rhombohedral ordered CaSe0.5S0.5 [R-3m] | DFT (r2SCAN) | field gradient Vzz (Ca): 0.017 ×10²¹ V/m² | field gradient's asymmetry (Ca): 0.00 | quadrupole coupling size (Ca): 0.017 MHz | highest NQR line (Ca): 0.004 MHz | field gradient Vzz (Se): 1.56 ×10²¹ V/m² | field gradient's asymmetry (Se): 0.00
monoclinic Co2In4SnZr4 [P2/m] | DFT (r2SCAN) | field gradient Vzz (Co): -5.63 ×10²¹ V/m² | field gradient's asymmetry (Co): 1 | quadrupole coupling size (Co): 57.1 MHz | highest NQR line (Co): 10.9 MHz | field gradient Vzz (Sn): -19.3 ×10²¹ V/m² | field gradient's asymmetry (Sn): 0.52
tetragonal Cl4Cs2I2Ir [I4/mmm] | r²SCAN+rVV10 | field gradient Vzz (Cs): 1.89 ×10²¹ V/m² | field gradient's asymmetry (Cs): 0.00 | quadrupole coupling size (Cs): 0.157 MHz | highest NQR line (Cs): 0.034 MHz | field gradient Vzz (I): 59.6 ×10²¹ V/m² | field gradient's asymmetry (I): 0.00
monoclinic BiO5VZn [P21/c] | DFT (r2SCAN) | field gradient Vzz (Bi): -59.0 ×10²¹ V/m² | field gradient's asymmetry (Bi): 0.44 | quadrupole coupling size (Bi): 602 MHz | highest NQR line (Bi): 98.8 MHz | field gradient Vzz (Zn): 3.89 ×10²¹ V/m² | field gradient's asymmetry (Zn): 0.61
tetragonal IrMg4Ni [P4/mmm] | DFT (r2SCAN) | field gradient Vzz (Ni): -3.07 ×10²¹ V/m² | field gradient's asymmetry (Ni): 0.00 | quadrupole coupling size (Ni): 12.0 MHz | highest NQR line (Ni): 6.00 MHz
monoclinic AlGa2La [C2/m] | DFT (r2SCAN) | field gradient Vzz (La): 1.88 ×10²¹ V/m² | field gradient's asymmetry (La): 0.96 | quadrupole coupling size (La): 9.37 MHz | highest NQR line (La): 1.81 MHz | field gradient Vzz (Al): -0.86 ×10²¹ V/m² | field gradient's asymmetry (Al): 0.04
trigonal BiINiO6 [P-31c] | DFT (r2SCAN) | field gradient Vzz (O): 13.8 ×10²¹ V/m² | field gradient's asymmetry (O): 0.57 | quadrupole coupling size (O): 8.56 MHz | highest NQR line (O): 2.43 MHz
orthorhombic BaCuO6Se2 [Pmn21] | r²SCAN+U | field gradient Vzz (Ba): 5.04 ×10²¹ V/m² | field gradient's asymmetry (Ba): 0.78 | quadrupole coupling size (Ba): 28.8 MHz | highest NQR line (Ba): 15.8 MHz | field gradient Vzz (Cu): -16.3 ×10²¹ V/m² | field gradient's asymmetry (Cu): 0.02
orthorhombic EuLu2Se4 [Pnma] | r²SCAN+rVV10 | field gradient Vzz (Eu): 1.46 ×10²¹ V/m² | field gradient's asymmetry (Eu): 0.75 | quadrupole coupling size (Eu): 31.8 MHz | highest NQR line (Eu): 8.76 MHz
orthorhombic K2Li2SnTe4 [Fmm2] | r²SCAN+rVV10 | field gradient Vzz (K): 1.34 ×10²¹ V/m² | field gradient's asymmetry (K): 0.40 | quadrupole coupling size (K): 1.95 MHz | highest NQR line (K): 0.999 MHz | field gradient Vzz (Li): -0.037 ×10²¹ V/m² | field gradient's asymmetry (Li): 0.77
Ir2Zn3Ga [C2/c] | DFT (r2SCAN) | field gradient Vzz (Ga): 15.5 ×10²¹ V/m² | field gradient's asymmetry (Ga): 0.98 | quadrupole coupling size (Ga): 64.0 MHz | highest NQR line (Ga): 36.7 MHz
monoclinic Au2InRhSr8 [P2/m] | DFT (r2SCAN) | field gradient Vzz (Rh): -1.72 ×10²¹ V/m² | field gradient Vzz (In): 9.17 ×10²¹ V/m² | field gradient's asymmetry (In): 0.24 | quadrupole coupling size (In): 171 MHz | highest NQR line (In): 28.4 MHz
La2PdCu3As4 [P-4m2] | DFT (r2SCAN) | field gradient Vzz (La): -1.15 ×10²¹ V/m² | field gradient's asymmetry (La): 0.42 | quadrupole coupling size (La): 5.70 MHz | highest NQR line (La): 1.20 MHz
rhombohedral Cs2MgO6Se2 [R-3m] | DFT (r2SCAN) | field gradient Vzz (Cs): -3.81 ×10²¹ V/m² | field gradient's asymmetry (Cs): 0.00 | quadrupole coupling size (Cs): 0.316 MHz | highest NQR line (Cs): 0.068 MHz | field gradient Vzz (Mg): -0.038 ×10²¹ V/m² | field gradient's asymmetry (Mg): 0.00
LaMgPd4Sb2 [R-3m] | DFT (r2SCAN) | field gradient Vzz (La): -2.99 ×10²¹ V/m² | field gradient's asymmetry (La): 0.00 | quadrupole coupling size (La): 14.9 MHz | highest NQR line (La): 3.19 MHz | field gradient Vzz (Mg): 0.20 ×10²¹ V/m² | field gradient's asymmetry (Mg): 0.00
Na3InS3 [C2/c] | r²SCAN+rVV10 | field gradient Vzz (In): 8.51 ×10²¹ V/m² | field gradient's asymmetry (In): 0.58 | quadrupole coupling size (In): 159 MHz | highest NQR line (In): 25.8 MHz